- lead thorium fluoride (PbThF$_6$) [I4$_1$/amd]: r2SCAN+rVV10 volume 17 Å³/atom
- In$_3$AsSe$_2$S [R3m]: HSE06 with spin-orbit coupling excess of the least direct gap over the band gap by HSE06 with spin-orbit coupling 0.01 eV, narrowing of HSE06's band gap by spin-orbit coupling 0.13 eV
- Nd$_2$PO$_2$Cl [P2$_1$/m]: DFT-r2SCAN volume 19 Å³/atom
- alpha-Ta$_2$C [P$\bar{3}$m1], +3% axial strain in the [0001] direction: DFT-PBE density of states within about 0.2 eV of the Fermi level 0.230 states/eV per atom, energy relative to the unstrained cell 16.03 meV/atom, uniaxial stress, positive in tension 11.96 GPa